| Compound | Space group | Functional | Result |
|---|---|---|---|
| MgSr6H12Br2 | P-3 | r²SCAN | volume of the conventional unit cell (Z = 1) 329.1 Å³; volume per atom 15.67 Å³ |
| TlWCl5 | C2/m | r²SCAN | conventional cell volume (14 atoms) 374.8 Å³ |